First-principles data

Compound; Space group; Theory; Result
Hf2MnTe4; C2/m; r2SCAN; "unit-cell volume 374.4 Å³; number of formula units Z 2"
Ir2NiAgAl4; Cmmm; MACE-MPA-0 (machine-learned potential); unit-cell volume (16 atoms) 221.7 Å³